Computed values

HSE06 hybrid DFT predicts that Na2CeYSe4 (C2/m) (remark: another spin order may be lower) has a magnetic moment of 1.00 μB/formula unit.
rev-vdW-DF2 gives YPtAs (P63/mmc, hexagonal) a magnetic moment of 0.00 μB/formula unit.
TM predicts that Ta5Co (P2/m, monoclinic) (remark: another spin order may be lower) has a magnetic moment of 0.78 μB/formula unit.
r2SCAN meta-GGA gives LiBaLuS3 (C2/m, monoclinic) a magnetic moment of 0.00 μB/formula unit.
r2SCAN meta-GGA predicts that Gd2Co2Si3Ge3 (C2, monoclinic) (remark: another spin order may be lower) has a magnetic moment of 13.85 μB/formula unit.
DFT (PBEsol) gives Zr2Fe (I4/mmm) a magnetic moment of 0.7 μB/formula unit.
r2SCANh predicts that ScAuPb (F-43m, cubic) has a magnetic moment of 0.00 μB/formula unit.
DFT (PBEsol) gives Fe3Se2 (Cmcm, orthorhombic) (remark: another spin order may be lower) a magnetic moment of 4.70 μB/formula unit.
PBEsol+SOC gives MnPt2Al (Cmmm, orthorhombic) (remark: not the ground state) a magnetic moment of 4.05 μB/formula unit.
DFT (PBEsol) gives RhCo (P4/mmm) a magnetic moment of 2.15 μB/formula unit.
r2SCAN+rVV10 gives NaHgAs7O18 (R3m, rhombohedral) a magnetic moment of 0.00 μB/formula unit.
r2SCAN meta-GGA gives MgGa14TcN16 (Cm, monoclinic) (remark: the magnetic order is undecided) a magnetic moment of 1.00 μB/formula unit.
MS-PBEl gives Y3TiO (Pm-3m, cubic) (remark: another spin order may be lower) a magnetic moment of 2.89 μB/formula unit.
r2SCAN meta-GGA predicts that Pd15P2 (R-3, rhombohedral) has a magnetic moment of 0.00 μB/formula unit.
r2SCAN meta-GGA gives CaSn2 (P63mc, hexagonal) a magnetic moment of 0.00 μB/formula unit.
r2SCAN meta-GGA predicts that TlGdSe2 (R-3m, rhombohedral) has a magnetic moment of 0.00 μB/formula unit.
r2SCAN meta-GGA predicts that Y2FeNi2 (Cmce, orthorhombic) has a magnetic moment of 0.00 μB/formula unit.
HSE06 hybrid DFT predicts that CsSeH (P21/m, monoclinic) has a magnetic moment of 0.00 μB/formula unit.
r2SCAN+U+rVV10 predicts that KCoNpCl6 (P312) has a magnetic moment of 0.00 μB/formula unit.
r2SCAN meta-GGA predicts that Th3ZrO8 (Pm-3m, cubic) has a magnetic moment of 0.00 μB/formula unit.
DFT (PBEsol) gives FeZn2Cu (P4/mmm, tetragonal) (remark: other calculations of this phase find no net moment) a magnetic moment of 1.99 μB/formula unit.
optB88-vdW gives RhCo2Ir2Al5 (P4/mmm, tetragonal) (remark: another spin order may be lower) a magnetic moment of 0.62 μB/formula unit.
r2SCAN+U predicts that CaMn(SO4)2 (P-3m1) has a magnetic moment of 0.00 μB/formula unit.
HSE06 hybrid DFT gives AlTeI (Pbca, orthorhombic) a magnetic moment of 0.00 μB/formula unit.
r2SCAN meta-GGA gives CrFeIr6 (P4/mmm, tetragonal) a magnetic moment of 2.26 μB/formula unit.
DFT-LDA gives MnAuNiGe (F-43m, cubic) (remark: another spin order may be lower) a magnetic moment of 3.94 μB/formula unit.
rev-vdW-DF2 gives Zr2NCl2 (R-3m) a magnetic moment of 0.00 μB/formula unit.
r2SCAN meta-GGA predicts that CsHgAlSe3 (P21/c) has a magnetic moment of 0.00 μB/formula unit.
r2SCAN+rVV10 predicts that WMoS4 (P-6m2, hexagonal) has a magnetic moment of 0.00 μB/formula unit.
optB86b-vdW gives TiS2 (R-3m, rhombohedral) a magnetic moment of 0.00 μB/formula unit.
r2SCAN meta-GGA predicts that Fe9ZnGe2 (I4/mmm) has a magnetic moment of 22.91 μB/formula unit.
r2SCAN meta-GGA predicts that Pt2AlO6 (Pnnm, orthorhombic) has a magnetic moment of 1.00 μB/formula unit.